Calculations on Sr2Mn2OSe2F2 [I4/mmm] (no spin) with PBEsol+U (remark: doubtful: it includes the strain energy of another functional's geometry) yield an E − EFM (FM-initialized reference) of 3290 meV per Mn atom.